Computed values

PET-OMat-S (machine-learned potential) predicts that Ta2AlC in R3m has a softest optical mode frequency at q = 0 (negative if unstable) of 129.5 1/cm.
DFT (r2SCAN) predicts that Ac3BiSn4O14 in R-3m has a m* of holes parallel to the (001) plane of 3.2 m_e and a hole effective mass along c of 2.7 m_e.
DFT (r2SCAN) gives MgRu2Zn in P4mm a magnitude of C_Q(Zn) of 7.34 MHz and a highest NQR transition frequency for Zn of 2.20 MHz.
DFT (r2SCAN) predicts that Sr2B5O9(OH) in P21/c has an effective mass of electrons of 0.72 m_e.
DFT (r2SCAN) predicts that ZnCrF6 in R-3 (+1.2% uniaxial strain along [0001]) has a net spin moment of 0.25 Bohr magnetons per atom.
DFT (r2SCAN) gives Sc5NiIn4 in P4/mmm an unscreened plasma frequency of 3.95 eV, a √⟨v_F²⟩ of 4.85 ×10⁵ m/s, a product of electrical resistivity ρ and carrier mean free path λ of 16.8 ×10⁻¹⁶ Ω m², a ħω_p,min of 3.60 eV, a maximum Drude plasma frequency of 4.11 eV and a ρλ along the most favorable axis of 15.1 ×10⁻¹⁶ Ω m².
DFT (PBEsol) predicts that VCrCo6 in P-6m2 has a C33 of 571.1 GPa, a C44 of 131.3 GPa, a Hill-averaged Poisson ratio of 0.269, a longitudinal acoustic velocity (polycrystalline average) of 7.341 km/s, a speed of sound (shear waves, polycrystal) of 4.127 km/s and a θ_D from elastic constants of 629.5 K.
a learned potential gives amorphous Ge30As12Te33.6Se24.4 a ρ of 4.826 g/cm3, a number density of 31.269 atoms/nm³ and a mean coordination number ⟨r⟩ of 2.771.